| formula | space group | case | theory | remark | result |
|---|---|---|---|---|---|
| CuTe2Br | No. 14 | - | r²SCAN with spin–orbit coupling | The undoped crystal's own electrons and holes change the coefficient by 10 μV/K or more up to 10¹⁸ per cm³ at 600 K and up to 10²⁰ at 900 K, and the second set's often at heavier doping and lower temperature too. Those values, of which some even have their sign reversed, hang on the gap, and on giving electrons and holes the same relaxation time. r2SCAN usually makes a gap too narrow. HSE06 gives these bands a gap of 1.25 eV | intrinsic thermopower along the most conductive direction at 600 K -505 μV/K; intrinsic thermopower along the most conductive direction at 900 K -384 μV/K; intrinsic Seebeck coefficient along the second most conductive axis at 600 K -243 μV/K; intrinsic Seebeck coefficient along the second most conductive axis at 900 K -196 μV/K; Seebeck coefficient S of the undoped material at 600 K along the principal axis of lowest conductivity 133 μV/K; Seebeck coefficient S of the undoped material at 900 K along the principal axis of lowest conductivity 66 μV/K |
| ordered Mg0.25Zn0.75S | No. 121 | (001) slab, half a plane of Zn termination above 2 S, from the bulk band edges | HSE06 | - | CBM depth below vacuum 2.89 eV |
| Li6FeCl8 | I4/mmm | - | r²SCAN+U | - | net spin moment 0.00 Bohr magnetons per atom |
| BaSi2O5 | No. 15 | native oxygen interstitial (O_i) | r²SCAN with HSE06 band edges | - | no. of unpaired electrons for defect charge +2 0.00; no. of unpaired electrons for defect charge +1 1; no. of unpaired electrons for defect charge 0 0.00; no. of unpaired electrons for defect charge -1 1; no. of unpaired electrons for defect charge -2 0.00 |
| Cr2GaC | P63/mmc | at 300 K | r2SCAN | - | cubic-to-harmonic force ratio in percent at classical thermal displacements 14; four-phonon scattering as a percentage of all scattering of heat-carrying phonons 7; tunnelling contribution as a percentage of thermal conductivity 1 |
| Sc3Co2Ge7 | No. 65 | - | r2SCAN | - | V/N 16.7 Å^3/atom |
| Ta3V2W3 | No. 71 | - | r2SCAN | - | calculated E_gap 0.00 eV |
| Ag2SnV3S6 | No. 189 | - | r2SCAN | - | net spin moment 0.00 Bohr magnetons per atom |
| Au3ScO6 | No. 2 | fluorine dopant on an oxygen site (F_O), site 2i at 0.24 0.69 0.15, in equilibrium with the phases into which the crystal would decompose | r²SCAN with HSE06 band edges | further charges may be stable | formation energy at the VBM for charge state +1 0.59 eV; formation energy at the VBM for charge state 0 1.95 eV |
| SnGe2Te3 | No. 11 | - | rev-vdW-DF2 | doubtful: the gap is so narrow that the bands may be crossed or inverted | calculated direct gap Eg,dir 0.059 eV |
| Sc2SnSb | R-3m | - | optB86b-vdW | - | net spin moment 0.00 Bohr magnetons per atom |
| monoclinic BiScO3(010)/cubic InP(110) junction | - | - | r²SCAN+rVV10 with HSE06 band edges | - | VBO (BiScO3 − InP) -2.11 eV; CBO (BiScO3 − InP) 0.0922 eV |
| Sc6Sn2Si | P-62m | - | r2SCAN | - | intraband plasma frequency 1.64 eV; rms Fermi velocity ⟨v_F²⟩^(1/2) 2.26 ×10⁵ m/s; figure of merit ρ0λ 45.5 ×10⁻¹⁶ Ω m²; lowest Drude plasma frequency 1.16 eV; maximum plasma frequency 2.32 eV; resistivity scaling figure of merit ρλ for the best axis 22.4 ×10⁻¹⁶ Ω m² |
| L12 Ni3Ge | - | - | r2SCAN | - | density 9.37 g/cm³; E_hull (compound itself excluded from the hull) -37 meV per atom; cohesive energy per atom 4.70 eV atom⁻¹; electronic density of states at the Fermi level N(EF) 0.53 per eV per atom |
| BaAgScS3 | No. 62 | barium on the silver site (Ba_Ag) | HSE06 | - | (+1/0) thermodynamic transition level above the valence band edge 1.84 eV; (+1/0) thermodynamic transition level below the conduction band edge 0.04 eV |
| Cu2ZnSi | R-3m | - | HSE06 | - | calculated E_gap 0.00 eV |
| KYbS2 | No. 166 | at 300 K | r2SCAN | - | median phonon mean free path for heat conduction 37 nm; median heat-carrier speed 2.0 km/s; median τ of heat-carrying phonons 20 ps |
| Ta2MnB2 | No. 127 | - | r2SCAN | - | shear modulus 205 GPa; Young's modulus E 485 GPa; Poisson coefficient 0.18; density 13 g/cm³; inverse volume compressibility 257 GPa; universal anisotropic index 0.16 |
| LiMnSnS4 | No. 74 | - | r²SCAN shifted to the HSE06 gap | - | calculated absorption edge offset above Eg 0.14 eV; lowest photon energy with direct absorption coefficient α_dir ≥ 10 μm⁻¹ 1.40 eV; α_dir(589 nm) 2.7 per μm; photovoltaic efficiency limit of a 0.5 μm film from direct optical transitions 27.5 % |
| kesterite-type Cu2ZnSiSe4 | - | - | r2SCAN | - | strongest IR peak position 383 cm^-1; band strength A of the most intense IR absorption 698 km/mol; total infrared absorption intensity 1509 km/mol; highest longitudinal-optic (LO) polar mode frequency 405 cm^-1 |
| Sc2MgTiC | No. 123 | - | r2SCAN | - | absolute value of the nuclear quadrupole coupling constant of magnesium 2.18 MHz; highest NQR transition frequency for Mg 0.641 MHz; titanium electric field gradient (Vzz) -13.7 ×10²¹ V/m²; Ti quadrupolar asymmetry parameter ηQ 0.02; absolute value of the nuclear quadrupole coupling constant of titanium 81.9 MHz; highest NQR transition frequency for Ti 17.5 MHz |
| Fm-3m NiSi2(111) on P-3m1 ZrS2(0001) | - | - | r²SCAN+rVV10 | - | shortest distance across the interface 2.30 Å; interface dipole Δ -0.91 eV |
| CaZnGa | C2/m | - | r2SCAN | - | colour parameter L* 82; redness (a*) -3; b* value 3; C* (CIELAB color) 4 |
| Y6InAs2Se3 | C2/m | - | r²SCAN+rVV10 | - | enthalpy of formation -1.74 eV atom⁻¹ |
| Hf2FeCu | No. 225 | - | r2SCAN | - | average QTAIM charge of Hf 1.29 e; average QTAIM charge of Fe -1.41 e; average QTAIM charge of Cu -1.16 e |
| LaGa2Ge2 | No. 139 | - | r2SCAN | - | volume-normalised absorption cross-section of a small spherical particle in water over 400–700 nm 10 μm²/μm³; volume-normalised absorption cross-section of a small spherical particle in water over 700–1350 nm 3.0 μm²/μm³ |
| Hf3Fe2Rh | No. 123 | - | r2SCAN | - | first-neighbor distance r(Hf–Fe) 2.70 Å; first-neighbor distance r(Hf–Rh) 2.81 Å |
| Ag3MnO4 | C2/c | - | r²SCAN+U | - | density of states effective mass for electrons 1.8 m_e; effective density of states for electrons at T = 300 K 6.1e+19 per cm³; energy offset of the next same-spin conduction band 0.00 eV; opposite-spin CB edge relative to the overall CB minimum 0.48 eV; hole effective mass mh* 1.5 m_e; m*_DOS,h 2.2 m_e |
| FrPb2F5 | No. 139 | - | HSE06 | - | calculated 1L band gap 4.57 eV |
| wulfenite (PbMoO4) | No. 88 | electron carriers | HSE06 with spin–orbit coupling | - | highest power factor normalised by the relaxation time at 300 K 21 ×10¹⁰ W/(m K² s); highest power factor normalised by the relaxation time at 600 K 37 ×10¹⁰ W/(m K² s); highest power factor normalised by the relaxation time at 900 K 45 ×10¹⁰ W/(m K² s) |
| MgIn2Ga | No. 123 | - | r2SCAN | - | In 5s projected DOS at the Fermi level (states/eV per In atom) 0.10; In 5p projected DOS at the Fermi level (states/eV per In atom) 0.27; Ga 4s projected DOS at the Fermi level (states/eV per Ga atom) 0.12; Ga 4p projected DOS at the Fermi level (states/eV per Ga atom) 0.28 |
| SrAg2SiSe2S2 | No. 5 | - | r2SCAN | - | silicon electric field gradient (Vzz) 1.05 ×10²¹ V/m²; Si quadrupolar asymmetry parameter ηQ 0.40; selenium electric field gradient (Vzz) 22.3 ×10²¹ V/m²; Se quadrupolar asymmetry parameter ηQ 0.68; sulfur electric field gradient (Vzz) 9.52 ×10²¹ V/m²; S quadrupolar asymmetry parameter ηQ 0.70 |